Simulation summary

titanium zirconium carbide (Ti₂ZrC) (No. 194); PET-OMat-S (machine-learned potential) (remark: without LO-TO splitting); ω_max(Γ): 626 cm^-1
scandium indium aluminum nitride (Sc₂InAlN₄) (No. 6); DFT-PBEsol (remark: without LO-TO splitting); ω_max(Γ): 666 cm^-1
copper tungsten telluride (Cu₂WTe₄) (No. 111); r²SCAN+rVV10 (remark: without LO-TO splitting); ω_max(Γ): 248 cm^-1
Mo-Rh-Cu compound MoRh₂Cu (No. 47); DFT-PBEsol (remark: without LO-TO splitting); ω_max(Γ): 236 cm^-1
titanium zirconium molybdenum carbide (Ti₄ZrMo₃C₄) (No. 160); PET-MAD-S 1.6 (machine-learned potential) (remark: without LO-TO splitting); ω_max(Γ): 744 cm^-1
scandium bismuth sulfide (Sc₄BiS₂) (No. 63); DFT-r2SCAN (remark: without LO-TO splitting); ω_max(Γ): 390 cm^-1
strontium iron sulfide (SrFe₂S₄) (No. 87); SevenNet-l3i5 (machine-learned potential) (remark: without LO-TO splitting); ω_max(Γ): 467 cm^-1
Sr3Sc4O9 (R3); r²SCAN0 (remark: without LO-TO splitting); ω_max(Γ): 758 cm^-1
RbZn(HSeO₃)₂Br (No. 13); DFT-r2SCAN (remark: without LO-TO splitting); ω_max(Γ): 3137 cm^-1
LaZnPO (No. 166); DFT-r2SCAN (remark: without LO-TO splitting); ω_max(Γ): 416 cm^-1
δ-Pd₂Al₃, -1% (112̄0) biaxial strain; DFT-HSE06 (remark: without LO-TO splitting); ω_max(Γ): 348 cm^-1
CaPdAs₂O₆ (No. 146); DFT-r2SCAN (remark: without LO-TO splitting); ω_max(Γ): 765 cm^-1
Cu₂CdGeSe₂S₂ (No. 5); DFT-r2SCAN (remark: without LO-TO splitting); ω_max(Γ): 354 cm^-1
rubidium magnesium silver telluride (RbMgAgTe₂) (No. 119); DFT (LDA) (remark: without LO-TO splitting); ω_max(Γ): 262 cm^-1
indium gallium phosphide (InGa₂P₃) (No. 119), at p = 8 GPa; PET-MAD-S 1.6 (machine-learned potential) (remark: without LO-TO splitting); ω_max(Γ): 403 cm^-1
Sr3Fe2O5 (Immm), at 4 GPa; DFT-PBEsol (remark: doubtful; without LO-TO splitting); ω_max(Γ): 613 cm^-1
HfSn₂S₄Se₂ (No. 164); rVV10 (remark: without LO-TO splitting); ω_max(Γ): 313 cm^-1
Cu5Al (Cmmm); EAM (force field) (remark: without LO-TO splitting); ω_max(Γ): 289 cm^-1
Zr₄CN₃ (No. 166), applied [0001]–[11̄00] shear of +3%; PET-MAD-S 1.6 (machine-learned potential) (remark: without LO-TO splitting); ω_max(Γ): 569 cm^-1
CdZn₄S₃Te₂ (No. 44); Stillinger-Weber (force field) (remark: without LO-TO splitting); ω_max(Γ): 436 cm^-1
cesium vanadium nitride (CsVN₂) (No. 227); PET-OMat-S (machine-learned potential) (remark: without LO-TO splitting); ω_max(Γ): 990 cm^-1
Cu₂GeS₂Se (No. 44), -1% (001) biaxial strain; DFT-r2SCAN (remark: without LO-TO splitting); ω_max(Γ): 392 cm^-1
Zr3S3Se2Te (P3m1), -2.4% biaxial strain in the (0001) plane; rVV10 (remark: without LO-TO splitting); ω_max(Γ): 331 cm^-1
cadmium mercury zinc telluride (Cd₃HgZn₂Te₆) (No. 156); PET-OMat-S (machine-learned potential) (remark: without LO-TO splitting); ω_max(Γ): 176 cm^-1